Computed values

| compound | symmetry | system | method | remark | surface formation energy [J m-2] |
|---|---|---|---|---|---|
| (11-2)-oriented As4Se4 surface | P21/c | - | r2SCAN+rVV10 | - | 0.20 |
| ErMgHg2 intermetallic | Fm-3m | (331) face | r2SCAN | - | 1.05 |
| KNaThF6 (potassium sodium thorium fluoride) | P-3 | (01-11) face, top layer F, then KF2 | r2SCAN | - | 0.49 |
| Ca2V2O7(O2) | C2/c | (11-1) face, top layer Ca, then 2 O | r2SCAN | - | 0.51 |
| Cu2Sc2O5 (copper scandium oxide) | Pna21 | (110) face | r2SCAN+U | - | 1.18 |
| (101)-oriented TiGe2O6 surface | P42/mnm | - | r2SCAN | - | 1.03 |
| TaCu2 intermetallic | P6/mmm | (10-11) face | r2SCAN | - | 2.32 |
| (001)-oriented TeSO5 surface | P-1 | top layer O (out of SO), then O, O, S (out of SO) and O | r2SCAN+rVV10 | - | 0.57 |
| Rb3Cu2Cl7 (rubidium copper chloride) | Ccce | (110) face, top layer Cl (out of RbCl2), then RbCl (out of RbCl2) and Cl | r2SCAN+rVV10 | - | 0.30 |
| Mg2MnGaN4 (magnesium manganese gallium nitride) | Pmn21 | (010) face, film 11.4 angstroms in thickness | MS1 | doubtful: it includes the strain energy of another functional's geometry | 1.33 |
| Mg2Ta2Mo3N8 (magnesium tantalum molybdenum nitride) | Cmcm | (011) face | r2SCAN | - | 2.34 |
| Ni3Mo2O8(TeO3) | C2/m | (11-1) face, top layer O, then O and O | r2SCAN+U | - | 0.56 |
| Sr3MgPtO6 (strontium magnesium platinum oxide) | R-3c | (11-20) face, top layer 2 Sr, then 2 O | r2SCAN | - | 1.08 |
| (021)-oriented C2H4LiO5P surface | P21/c | top layer H, then a half-occupied layer of H, LiO and 2 O | r2SCAN+rVV10 | - | 0.37 |
| (0001)-oriented beta-InSe surface | - | - | r2SCAN+rVV10 | - | 0.13 |
| (210)-oriented Rb2AgSbO4 surface | P4/mmm | - | r2SCAN | - | 0.63 |